Calculated properties

Q: What does DFT-r2SCAN give for monoclinic Ba2H10Mg3 in C2/m?
A: The shear modulus is 28.2 GPa, the Young's modulus is 68.9 GPa, the Poisson ratio is 0.22, the density is 3.12 g/cm³, the hydrostatic bulk modulus is 40.8 GPa and the universal anisotropy index is 0.88.

Task: estimate the DFT-r2SCAN result for rhombohedral BaGaRhZn in R3m.
Answer: shear modulus 20.2 GPa, Young's modulus 54.6 GPa, Poisson ratio 0.35, density 6.52 g/cm³, hydrostatic bulk modulus 59.3 GPa and universal anisotropy index 2.4

Task: estimate the r2SCAN+U result for tetragonal CrNbO6Zr in P4_2nm.
Answer: shear modulus 103 GPa, Young's modulus 266 GPa, Poisson ratio 0.30, density 5.31 g/cm³, hydrostatic bulk modulus 216 GPa and universal anisotropy index 1.6

Q: What does DFT-r2SCAN give for Y3Ni8Ge8 in I4/mmm?
A: The shear modulus is 46 GPa and the Young's modulus is 124 GPa.

Task: estimate the DFT-r2SCAN result for double perovskite Ba2LuO6Ru.
Answer: shear modulus 92.3 GPa, Young's modulus 231 GPa, Poisson ratio 0.25, density 7.56 g/cm³, hydrostatic bulk modulus 154 GPa and universal anisotropy index 0.18

Task: estimate the DFT-r2SCAN result for trigonal LaO6PdSb in P-31c.
Answer: shear modulus 55.3 GPa, Young's modulus 147 GPa, Poisson ratio 0.33, density 6.19 g/cm³, hydrostatic bulk modulus 143 GPa and universal anisotropy index 0.58

Task: estimate the DFT-r2SCAN result for orthorhombic CCr3N in Cmcm.
Answer: shear modulus 113 GPa and Young's modulus 280 GPa

Q: What does DFT-r2SCAN give for tetragonal In2MoO6 in P4_2/mnm?
A: The shear modulus is 74 GPa and the Young's modulus is 197 GPa.